First-principles data

## Zn2Sn2SbAs3 (C2)
r2SCAN+rVV10 results
elastic modulus c11: 105 GPa
elastic modulus c12: 45.7 GPa
elastic modulus c13: 32.2 GPa
elastic modulus c22: 88.9 GPa
elastic modulus c23: 46.4 GPa
elastic modulus c33: 102 GPa

## lanthanum scandium palladium antimonide (La2ScPd4Sb3) (#115)
r2SCAN meta-GGA results
number of electrons in occupied 5d states per La atom: 2.1
EF-referenced center of mass of the occupied La 5d partial DOS: -2.34 eV
number of electrons in occupied 4f states per La atom: 0.2
EF-referenced center of mass of the occupied La 4f partial DOS: -1.85 eV
number of electrons in occupied 3d states per Sc atom: 1.7
EF-referenced center of mass of the occupied Sc 3d partial DOS: -2.39 eV

## copper hafnium phosphide (Cu2HfP2) (#164), (0001) biaxial strain, ε = -0.5%
PET-OMAD-S (machine-learned potential) results
cell volume per atom: 14.8 Å³ per atom

## cesium copper niobium selenide (Cs2CuNbSe4) (#70)
DFT (PBE) results
ΔEf: -1.01 eV per atom

## yttrium magnesium nitride (Y2MgN) (#194)
r2SCAN meta-GGA results
unscreened Drude plasma energy: 2.64 eV
minimum Drude plasma frequency over polarization directions: 0.61 eV
lowest plasmon energy ħω_pl: 12.09 eV
plasmonic quality factor −ε1/ε2 at 633 nm: 0.39
total solar absorptance of an opaque surface: 41 %
visible light transmission (VLT) through a 10 nm film: 42 %

## PtSn4 intermetallic (#68)
DFT (PBEsol) results
ΔEf: -0.31 eV per atom

## Mn2(SO4)3 (dimanganese trisulfate) (#15)
r2SCAN+U results
ΔEf: -1.63 eV per atom
experimental value: Mn2(SO4)3 (phase not stated): formation enthalpy = -666.9 kcal/mol (298 K)

## titanium niobium silicide (Ti2NbSi) (#86), (100)-oriented surface
DFT (PBEsol) results
electron work function: 3.91 eV

## Ni3Cd (Pmm2)
PET-OMat-S (machine-learned potential) results
ΔEf: 0.17 eV per atom

## SrPt2CuGa (I-4m2)
r2SCAN meta-GGA results
remark: metallic, and in good metals electrons carry most of the heat
B/G: 4.01
longitudinal speed of sound: 3.69 km s⁻¹
S-wave velocity VS: 1.60 km s⁻¹
Debye velocity: 1.80 km s⁻¹
Debye temp.: 200 K
glass limit of κ_lat: 0.53 W/m·K

## CaLaAgGa intermetallic (#216)
r2SCAN meta-GGA results
number of electrons in occupied 5d states per La atom: 2.4
EF-referenced center of mass of the occupied La 5d partial DOS: -1.76 eV
number of electrons in occupied 4f states per La atom: 0.1
EF-referenced center of mass of the occupied La 4f partial DOS: -1.20 eV
number of electrons in occupied 4d states per Ag atom: 9.8
EF-referenced center of mass of the occupied Ag 4d partial DOS: -4.86 eV

## Rb3C6F2 (#164)
r2SCAN meta-GGA results
crystal density: 3.29 g/cc
energy above the lowest-energy combination of other phases: 22 meV/atom
E_coh: 5.57 eV per atom
DOS at EF: 0.20 per eV per atom

## Ti3Pt intermetallic (#194)
HSE06 hybrid DFT results
lowest Γ-point phonon frequency excluding acoustic modes (imaginary reported as negative): -123.4 cm⁻¹

## SnGe3 (P-4m2)
r2SCAN meta-GGA results
dip position in the reflection spectrum: 510 nm
reflectance R(λ_dip): 42 %

## titanium niobium boride (TiNbB3) (#63)
r2SCAN meta-GGA results
magnitude of the Nb quadrupole coupling constant: 32.5 MHz
position of the highest-frequency peak in the niobium NQR spectrum: 5.40 MHz

## LiCrV(PO4)2F2 (#1)
r2SCAN+U results
number of electrons in occupied 2p states per O atom: 5.0
occupied O 2p band center relative to the valence band maximum: -3.74 eV
number of electrons in occupied 2p states per F atom: 5.6
occupied F 2p band center relative to the valence band maximum: -5.13 eV